Calculated properties

Compound	Space group	Method	Result
cubic MgScIrPt	F4̄3m, no. 216	SCAN+rVV10	unit cell volume 247.8 Å³; number of formula units Z 4; volume per atom 15.48 Å³
orthorhombic BaSrRu₂O₆	Amm2, no. 38	DFT (r2SCAN)	unit cell volume (20 atoms) 252.9 Å³; volume per atom 12.65 Å³